First-principles data

1. monoclinic ordered Sc₂Te₂.₅Se₀.₅ in C2/m: r²SCAN+rVV10 Sc a-axis RMS displacement at 298 K 0.100 Å, u_rms(Sc) along b at 298 K 0.098 Å, u_rms,∥c(Sc, 298 K) 0.107 Å, Te a-axis RMS displacement at 298 K 0.108 Å, u_rms(Te) along b at 298 K 0.097 Å, u_rms,∥c(Te, 298 K) 0.099 Å
2. tetragonal ordered In₀.₅Al₀.₅P in P4̄m2: r2SCAN vibrational free energy at 50 K 47 meV/atom, vibrational free energy at 100 K 44 meV/atom, vibrational free energy at 200 K 31 meV/atom, vibrational free energy at 298 K 9 meV/atom, vibrational free energy at 600 K -100 meV/atom, vibrational free energy at 1000 K -302 meV/atom
3. orthorhombic Ca₂BiF in Cmcm: HSE06 calculated Eg (direct) 1.01 eV, calculated fundamental gap including spin–orbit effects 0.72 eV
4. hexagonal Zr₅Bi in P6̄2m: r2SCAN wavelength of the dip in reflectivity 400 nm, reflectivity at the dip wavelength 54 %
5. orthorhombic BaSrAu in Pbca: r2SCAN average Ba Bader charge 1.00 e, average Sr Bader charge 1.09 e, average Au Bader charge -2.09 e
6. K2CuVSe4 in Fddd: r²SCAN+rVV10 and r²SCAN mean polar LO phonon energy 18 meV
7. Ag2TeSe2S in Cc: r²SCAN + SOC (remark: The undoped crystal's own electrons and holes change the coefficient by 10 μV/K or more up to 10¹⁸ per cm³ at 600 K and up to 10¹⁹ at 900 K, and the second set's often at heavier doping and lower temperature too. Those values hang on the gap, and on giving electrons and holes the same relaxation time. r2SCAN usually makes a gap too narrow. HSE06 gives these bands a gap of 1.24 eV) 600 K conductivity-to-relaxation-time ratio (undoped) 0.0057 ×10¹⁸ per Ω m s, 900 K conductivity-to-relaxation-time ratio (undoped) 0.12 ×10¹⁸ per Ω m s
8. tetragonal Mn₂AlGe in I4/mmm, double counting: fixed, kelvin: 600: r²SCAN+DMFT at 600 K with a fixed double counting, paramagnetic gap in the paramagnetic DMFT spectral function 0.0 eV, largest equal-time local moment along one axis in DMFT 2.89 μB
9. hexagonal niobium monophosphide (NbP) in P6̄m2, (0001) slab, top layer P, then Nb and, on the other side, top layer Nb, then P: r2SCAN average surface energy 3.33 J/m2, mean direction-averaged surface stress (tensile positive) 0.9 N/m
10. cubic Y₄RuGa₁₂ in Im3̄m: r2SCAN electronic DOS at the Fermi energy 0.43 per eV per atom
11. rhombohedral ordered Hg₀.₅Zn₀.₅O in R3̄m: r2SCAN minimum Hg–O interatomic distance 1.98 Å, minimum Zn–O interatomic distance 2.12 Å
12. cubic Hf₆Zr₂N in Fm3̄m, Mo_Hf, substituted fraction x = 1/24: PET-OMat-S (machine-learned potential) substitutional energy 0.9 eV